Mg3Pd4In2 (P-3m1, trigonal) by DFT-r2SCAN => energy above hull (E_hull) 30 meV atom⁻¹, energy of cohesion 3.56 eV/atom, electronic density of states at the Fermi level N(E_F) 0.35 per eV per atom, bare electronic specific heat coefficient γ 7.38 mJ/(mol K²), crystallographic density D_x 7.91 g/cm^3
Ag3PuBr8 (R-3m, rhombohedral) by r2SCAN+rVV10 => energy above hull (E_hull) 20 meV atom⁻¹, energy of cohesion 2.96 eV/atom, electronic density of states at the Fermi level N(E_F) 0.62 per eV per atom, bare electronic specific heat coefficient γ 17.6 mJ/(mol K²), crystallographic density D_x 5.79 g/cm^3, formation energy per atom including spin-orbit coupling -0.877 eV/atom
ScNiZn3 (Pm-3m, cubic) by DFT-r2SCAN => energy above hull (E_hull) 16 meV atom⁻¹, energy of cohesion 2.97 eV/atom, electronic density of states at the Fermi level N(E_F) 0.50 per eV per atom, bare electronic specific heat coefficient γ 5.95 mJ/(mol K²), crystallographic density D_x 6.71 g/cm^3
La2MnTaN5 (Cmc2_1, orthorhombic) by DFT-r2SCAN => energy above hull (E_hull) 81 meV atom⁻¹, energy of cohesion 6.02 eV/atom, electronic density of states at the Fermi level N(E_F) 0.10 per eV per atom, bare electronic specific heat coefficient γ 2.07 mJ/(mol K²), crystallographic density D_x 7.83 g/cm^3, formation energy per atom including spin-orbit coupling -1.246 eV/atom